DFT results

At the r2SCAN and r2SCAN+rVV10 level, tetragonal LuOBr (lutetium oxide bromide) in P4/nmm shows a highest LO frequency of the IR-active modes of 599 cm-1.

At the DFT (r2SCAN) level, monoclinic RuNiP6 in C2/m shows an intensity reflection coefficient at 450 nm of 48 %, an intensity reflection coefficient at 550 nm of 46 %, an intensity reflection coefficient at 633 nm of 46 % and an intensity reflection coefficient at 650 nm of 46 %.

At the r2SCAN with spin–orbit coupling level, GaCrAsO6 in P42nm shows a MAE/V of 0.036 MJ/m³, a magneto-crystalline anisotropy energy E_MCA of 0.019 meV per magnetic atom and a magnetization due to electron spin of 0.27 T.

At the r2SCAN+U level, orthorhombic Fe4OF7 in Cmc21 shows a width of the fully spin-polarized energy window below the VBM of 0.38 eV and an onset of opposite-spin states above the bottom of the conduction band of 1.76 eV.

According to r2SCAN with spin–orbit coupling, orthorhombic RhNi6V in Amm2 has a magnetization due to electron spin of 0.30 T.

At the r2SCAN+rVV10 level, rhombohedral RuGd7I12 in R-3 shows a bulk/shear modulus ratio of 1.62, a longitudinal elastic wave velocity (vl) of 2.64 km s⁻¹, a transverse speed of sound of 1.53 km s⁻¹, an average sound velocity of 1.70 km s⁻¹, a TD of 152 K and a minimal lattice thermal conductivity (k_min) of 0.29 W m⁻¹ K⁻¹.

According to HSE06 with spin–orbit coupling, electrons in rhombohedral In4SnS8 (stannum indium sulfide) in R3m has a thermopower S with 1e+18 carriers/cm³ at 900 K of -406 μV K⁻¹, a thermopower S with 1e+19 carriers/cm³ at 900 K of -218 μV K⁻¹ and a thermopower S with 1e+20 carriers/cm³ at 900 K of -79 μV K⁻¹.

At the DFT (r2SCAN) level, H-type lanthanum pyrosilicate shows a Si–O nearest-neighbor distance of 1.59 Å and a La–O nearest-neighbor distance of 2.30 Å.

At the optB86b-vdW level, cubic Cr23C6 in Fm-3m shows a spin moment at the Cr site of 0.00 μ_B.

According to DFT (r2SCAN), orthorhombic Ru4Sr2Ge2AsP in Amm2 (+1% biaxial strain in the (100) plane) has a lowest optical-branch frequency at the BZ center (negative for an imaginary mode) of 104.5 cm-1.

According to DFT (r2SCAN), rhombohedral NbThC2 in R-3m has a theoretical density of 9.95 g cm⁻³, an E_hull (compound itself excluded from the hull) of 121 meV atom⁻¹, an atomization energy per atom of 7.32 eV per atom and a total density of states (TDOS) at EF of 0.36 per eV per atom.

At the hybrid DFT (HSE06) level, Li migration by the vacancy mechanism in CaF2 in Fm-3m (fluorite-type, on Ca's site, paired with a vacancy of Ca, charge -3) (remark: The guest and the vacancy have formal charges of one sign, so they may repel, and be kept together only by the definition) shows a ΔEm for 3D migration of 1.66 eV.

At the r2SCAN+U level, monoclinic Rh3CuCa2O8 in Cm shows a mean Bader charge on calcium atoms of 1.59 e, a mean Bader charge on copper atoms of 1.04 e, a mean Bader charge on rhodium atoms of 1.44 e and a mean Bader charge on oxygen atoms of -1.07 e.

At the PET-OMAD-S (machine-learned potential) level, orthorhombic Sn3Pt3ScLu2Li3 in Imm2 shows a lowest optical-branch frequency at the BZ center (negative for an imaginary mode) of 49.28 cm-1.

According to DFT (r2SCAN), cubic Cu3AsS4 in P-43m has a shear modulus G of 31 GPa and a Young's modulus of 83 GPa. In the lab, Cu3AsS4 (phase not stated) shows a shear modulus of 47.5 GPa (298 K, ultrasound) and a Young's modulus of 132 GPa (298 K).

At the DFT (r2SCAN) level, rhombohedral Pd4ZrSc3 in R-3m shows an unscreened intraband plasma energy of 4.99 eV, a lowest of the three principal unscreened plasma energies of 4.67 eV, a lowest plasmon energy of 10.97 eV, a plasmonic FOM (−Re ε/Im ε) at 633 nm of 0.82, a percentage of solar radiation absorbed by an opaque slab of 39 % and a luminous transmittance of a 10 nm thick film of 58 %.

At the DFT (PBEsol) level, monoclinic Zn5HgSTe3Se2 in Pm shows an orientationally averaged effective hole mass (harmonic average) of 0.154 m0.

At the r2SCAN+rVV10 shifted to the HSE06 gap level, orthorhombic VAgRb2Se4 in Fddd shows a zero-frequency electronic refractive index of 2.38, a clamped-ion dielectric permittivity ε(∞) of 5.66, an optical constant n at 589 nm of 2.87, an optical anisotropy Δn in the long-wavelength limit of 0.142, a birefringence Δn at 589 nm of 0.200 and a photon energy at which the direct absorption coefficient reaches 1 μm⁻¹ of 2.13 eV.

According to DFT (r2SCAN), rhombohedral Hf2YbN2 in R-3m has a theoretical density of 12.34 g cm⁻³, an atomization energy per atom of 6.42 eV per atom and a total density of states (TDOS) at EF of 0.378 per eV per atom.

At the r2SCAN+rVV10 level, TlSbBr6 in C2/c shows a zz component of the Tl electric-field-gradient tensor in its principal axis system of -3.41 ×10²¹ V/m², an asymmetry parameter η of the Tl EFG tensor of 0.24, a zz component of the Sb electric-field-gradient tensor in its principal axis system of -2.08 ×10²¹ V/m², an asymmetry parameter η of the Sb EFG tensor of 0.67, a magnitude of the Sb quadrupole coupling constant of 27.3 MHz and a highest Sb NQR frequency of 7.64 MHz.

According to r2SCAN+rVV10, rhombohedral WCl6 (tungsten(VI) chloride) in R-3 has an electron DOS effective mass of 2.8 m0, an electron effective density of states (Nc) at 300 K of 1.2e+20 per cm³, an energy separation between the two lowest conduction bands of 0.16 eV, a hole effective mass mp* of 3.8 m0, a mh* (DOS) of 16 m0 and an effective density of states at the valence band edge at 300 K of 1.6e+21 per cm³.

At the DFT (r2SCAN) level, Ag8Cd16Al7HfO32 in I-42m shows a shear modulus G of 20 GPa and a Young's modulus of 56 GPa.

At the optPBE-vdW level, rhombohedral MnCr3Hf2 in R-3m shows an E_f of -0.16 eV per atom.

At the revPBE level, cubic europium(II) titanate shows an E_f of -2.96 eV per atom.

According to r2SCAN+rVV10, B75C20H5 glass (mass density 1.956 g cm⁻³) (remark: a learned potential made the glass) has a Young's modulus of 225.166 GPa, a mean coordination of 4.998, an average bond length of 1.748 Å, an energy of formation of 0.301 eV per atom and a pressure (−Tr(σ)/3) of -8.236 GPa.

According to hybrid DFT (HSE06), tetragonal GaNi2Sc3 in P4/mmm (remark: doubtful: it includes the strain energy of another functional's geometry) has an E_f of -0.57 eV per atom.

According to DFT (PBEsol), monoclinic SrLi2I4 in C2/m has a lowest optical-branch frequency at the BZ center (negative for an imaginary mode) of 25.30 cm-1, an average high-frequency dielectric constant of 3.447 and an orientationally averaged refractive index in the long-wavelength limit of 1.857.

According to DFT (r2SCAN), trigonal Al2GeSiAs2 in P3m1 has an E_f of -0.36 eV per atom.

At the r2SCAN+D4 level, monoclinic bismuth sesquioxide (+1.6% biaxial strain in the (001) plane) shows an average high-frequency dielectric constant of 5.780 and an orientationally averaged refractive index in the long-wavelength limit of 2.404. In the lab, unstrained Bi2O3 (α (bismite), P21/c) shows a refractive index of 2.42 (at 589 nm).

At the DFT (r2SCAN) level, a dilute B solute in orthorhombic GaZr4C2 in Cmcm shows an E_sol(B_C) of -0.81 eV, an enthalpy of solution of B substituting for C at the solubility limit of 0.63 eV and a relaxation volume of B on the C site of 4.3 Å3.

According to DFT (r2SCAN), hexagonal Al3MnZr2 in P63/mmc has a mean atoms-in-molecules (AIM) basin volume for Zr of 17.1 Å3, a mean atoms-in-molecules (AIM) basin volume for Mn of 19.1 Å3 and a mean atoms-in-molecules (AIM) basin volume for Al of 17.3 Å3.

According to r2SCAN+rVV10, monoclinic K2ReI6 (dipotassium hexaiodorhenate) in P21/c has an E_above_hull of 0.0 meV atom⁻¹, an atomization energy per atom of 2.86 eV per atom, a theoretical density of 4.94 g cm⁻³ and a formation energy with SOC of -0.776 eV per atom.